First-principles data

P41212 SiO2(100) on P4mm BaTiO3(110); r²SCAN+rVV10 with HSE06 band edges; valence band step from the substrate to the film: -1.44 eV; conduction band step from the substrate to the film: 2.83 eV
P3₁21 BaZnO₂(101̄2)/P4̄m2 AlGaAs₂(100) [zincblende (110)], fit 2; r²SCAN+rVV10 with HSE06 band edges; valence band step from the substrate to the film: -2.35 eV; conduction band step from the substrate to the film: -0.117 eV
I4/mmm Ca₄Bi₂O(001)/P2/c YTaO₄(111̄); r²SCAN+rVV10 with HSE06 band edges; valence band step from the substrate to the film: 4.78 eV; conduction band step from the substrate to the film: 0.07 eV
F-43m TaRuSb(110) on Imma SiB3(010); r²SCAN+rVV10 with HSE06 band edges; valence band step from the substrate to the film: 0.705 eV; conduction band step from the substrate to the film: -0.237 eV